Calculated properties

Compound; Space group; Case; Theory; Remark; Result; measured
MoCaN3; C2/m, no. 12; free carriers (electrons); HSE06+SOC; -; "highest power factor normalised by the relaxation time at 300 K 21 ×10¹⁰ W/(m K² s); highest power factor normalised by the relaxation time at 600 K 35 ×10¹⁰ W/(m K² s); highest power factor normalised by the relaxation time at 900 K 37 ×10¹⁰ W/(m K² s)"; -
Ca3N2; P-3m1; -; MGGAC; -; computed minimum vertical band gap 2.624 eV; Ca3N2 (α, anti-bixbyite, Ia-3): band gap = 1.55 eV
NaCl-type BaS; -; yttrium replacing barium (YBa), under the most favorable growth conditions for the defect; r²SCAN+rVV10 with HSE06 band edges; -; formation energy (E_F = E_g/2) -1.00 eV; -
Ba2ZnScB3O9; P-1, no. 2; T/K = 600; r²SCAN; -; "lattice thermal conductivity along the a axis within a single 100 nm grain 1.1 W/m-K; phonon thermal conductivity in the b direction inside one 100 nm grain 1.2 W/m-K; intragrain lattice thermal conductivity along c for a grain size of 100 nm 1.3 W/m-K"; -
PbPo; Fm-3m, no. 225; -; r²SCAN+rVV10 and r²SCAN; -; "Raman scattering efficiency of the most intense mode 0 ×10⁻⁹ per cm per sr; Raman efficiency summed over all modes 0 ×10⁻⁹ per cm per sr; average high-frequency dielectric constant ε_∞ 35.01"; -
Bi2PtCs6; R-3m, no. 166; -; r²SCAN; -; V/N 48 Å3/atom; -
K2Mn3V2O10H2; C2/m, no. 12; -; HSE; -; computed bandgap energy 3.3 eV; -
Mo3Ir gate on a-SiO2; -; -; r²SCAN with HSE06 band edges; "a learned potential made the glass; doubtful"; Schottky barrier height for holes 4.967 eV; -